[GGA-PBEsol] Sr2SiGeO6 (space group Fm-3m): unit-cell volume = 413.7 Å³, number of formula units Z = 4